We ran r2SCAN on tantalum nickel germanide (TaNiGe2) in P4/mmm, #123 and found that its unit-cell volume is 58.17 Å³ and its number of atoms in the cell is 4.

We ran rev-vdW-DF2 on MnPdSeS3 in Cm, #8 and found that its conventional cell volume (12 atoms) is 215.1 Å³.

When spinel ZnCo2O4 is calculated with PBEsol, the volume of the conventional unit cell (Z = 8) is 519.7 Å³ and the volume per atom is 9.280 Å³.

When Pb3Sn2Se5 in R-3m is calculated with r2SCAN, the conventional cell volume (hexagonal axes) is 857.9 Å³ and the number of formula units Z is 3.

When Ti4AsInN2 in P-6m2, #187 is calculated with PET-OMat-S (machine-learned potential), the conventional cell volume is 110.6 Å³ and the number of atoms in the cell is 8.

We ran PET-MAD-S 1.6+D3(BJ) (machine-learned potential) on YBiSe2F2 in Pm, #6 and found that its conventional cell volume is 122.3 Å³, its number of formula units Z is 1 and its volume per atom is 20.38 Å³.

We ran r2SCAN on barium scandium niobium selenide (Ba2ScNbSe6) in Fm-3m, #225 and found that its cell volume (Z = 4) is 1109 Å³.

When lanthanum magnesium antimonide (LaMg3Sb3) in R-3, #148 is calculated with r2SCAN+rVV10, the cell volume V (hexagonal axes, 42 atoms) is 1294 Å³.